Q: What does DFT-r2SCAN give for Ca2Yb(BO3)2 (C2/m)?
A: The unit-cell volume is 255.2 Å³ and the number of atoms in the cell is 22.

Task: estimate the DFT-r2SCAN result for BaTiAs₂ (R3̄m).
Answer: cell volume V (hexagonal axes, 12 atoms) 298.7 Å³ and volume per atom 24.89 Å³

Q: What does DFT-r2SCAN give for In₃GaSbP₃ (R3m)?
A: The unit cell volume (hexagonal axes, 24 atoms) is 634.2 Å³ and the volume per atom is 26.43 Å³.

Q: What does PET-OMAD-S (machine-learned potential) give for Ba₃PbNb₂O₉ (P6₃/mmc)?
A: The cell volume V is 496.1 Å³ and the number of formula units Z is 2.

Q: What does DFT-r2SCAN give for RbCuWO₄ (I4̄)?
A: The unit cell volume (14 atoms) is 262.2 Å³.

Q: What does DFT-r2SCAN give for Ba₂FeO₄ (P2₁/c)?
A: The unit-cell volume is 472.6 Å³ and the number of atoms in the cell is 28.

Task: estimate the PET-MAD-S 1.6 (machine-learned potential) result for Rb₂Pd₃S₄ (Fddd).
Answer: volume of the unit cell 1799 Å³, number of formula units Z 8 and volume per atom 24.99 Å³

Q: What does r²SCAN+D3(BJ)-ATM give for In₃Ga₂AlSb₆ (Pmm2)?
A: The unit cell volume is 379.3 Å³ and the number of atoms in the cell is 12.

Q: What does r²SCAN+rVV10 give for PdSe₂Cl₂ (C2/m)?
A: The volume of the conventional unit cell is 225.4 Å³ and the number of formula units Z is 2.

Task: estimate the PBE+U result for Ca₄Mn₆O₁₃ (Fmm2).
Answer: volume of the unit cell (Z = 4) 1351 Å³ and volume per atom 14.69 Å³

Task: estimate the DFT-r2SCAN result for Pb₃Ge₅ (R3m).
Answer: conventional cell volume (hexagonal axes, 24 atoms) 680.8 Å³

Task: estimate the rev-vdW-DF2 result for AlB₃N₃P (Imm2).
Answer: unit-cell volume 182.0 Å³, number of formula units Z 2 and volume per atom 11.37 Å³

Q: What does r²SCAN+rVV10 give for rhombohedral LiNbO₃ (R3c)?
A: The volume of the conventional unit cell (hexagonal axes, Z = 6) is 313.8 Å³.

Task: estimate the EAM (force field) result for FePtPd (P3m1) (remark: not the ground state).
Answer: volume of the unit cell 40.64 Å³, number of formula units Z 1 and volume per atom 13.55 Å³

Q: What does DFT-PBEsol give for CaAuCuSi₂ (F222)?
A: The cell volume is 342.6 Å³, the number of atoms in the cell is 20 and the volume per atom is 17.13 Å³.

Q: What does DFT-PBEsol give for H₄CoO₂Cl₂ (C2/m)?
A: The volume of the unit cell (Z = 2) is 211.1 Å³.

Q: What does TM give for MgCd₂HgS₄ (P3m1)?
A: The volume of the unit cell is 197.2 Å³ and the number of atoms in the cell is 8.

Q: What does DFT-r2SCAN give for Fe₄Co₄Si₃Ge (Pm)?
A: The cell volume is 135.6 Å³ and the number of atoms in the cell is 12.

Task: estimate the r²SCAN+D3(BJ) result for In2AlGaTe4 (P3m1).
Answer: unit cell volume 266.5 Å³ and number of formula units Z 1

Task: estimate the DFT-PBEsol result for CeFeO₃ (R3̄c) (remark: doubtful).
Answer: conventional cell volume (hexagonal axes) 327.4 Å³, number of formula units Z 6 and volume per atom 10.91 Å³

Q: What does DFT-r2SCAN give for Ca₂NiZn₂ (Ibam)?
A: The unit cell volume is 473.6 Å³ and the number of atoms in the cell is 20.

Task: estimate the DFT-r2SCAN result for Hf₄Ag₃PdCu₄ (Amm2).
Answer: unit cell volume (Z = 2) 395.3 Å³ and volume per atom 16.47 Å³

Q: What does r²SCAN+rVV10 give for BiAsO₃ (P2₁/c)?
A: The unit cell volume (Z = 4) is 298.6 Å³.

Q: What does DFT-HSE06 give for Zn3CdO4 (Pmmm)?
A: The volume of the unit cell is 85.09 Å³ and the number of formula units Z is 1.

Q: What does DFT-r2SCAN give for SrTiPt2Sn (I-4m2)?
A: The unit cell volume is 215.6 Å³ and the number of formula units Z is 2.

Task: estimate the DFT-PBEsol result for ilmenite-type ZnGeO₃ (R3̄).
Answer: conventional cell volume (hexagonal axes, Z = 6) 297.2 Å³ and volume per atom 9.908 Å³

Q: What does r²SCAN+D4 give for Ba₂NaIn (Fm3̄m)?
A: The cell volume V is 664.7 Å³ and the number of formula units Z is 4.

Q: What does r²SCAN+U give for Fe2P2O7 (P21/c)?
A: The unit cell volume is 244.0 Å³ and the number of atoms in the cell is 22.

Q: What does DFT-r2SCAN give for Mn2Fe3Ga3 (Pmmm)?
A: The volume of the unit cell (8 atoms) is 103.5 Å³ and the volume per atom is 12.94 Å³.

Task: estimate the DFT-r2SCAN result for Cu₃Au₃Zn (P6₃/m).
Answer: unit cell volume 202.7 Å³ and number of atoms in the cell 14

Task: estimate the DFT-PBEsol result for RhNi3Cu3Al (R3m).
Answer: unit cell volume (hexagonal axes) 276.8 Å³, number of atoms in the cell 24 and volume per atom 11.53 Å³

Q: What does DFT-PBEsol give for chernovite-(Y) (YAsO₄)?
A: The volume of the unit cell (Z = 4) is 312.5 Å³.